DFT results

| compound | space group | functional | volume of the unit cell [Å³] | number of formula units Z |
|---|---|---|---|---|
| Ba4Sn3Ge9 | Cm | r²SCAN | 852.9 | 2 |
| SnGeSi6 | Cm | r²SCAN+rVV10 | 350.1 | 2 |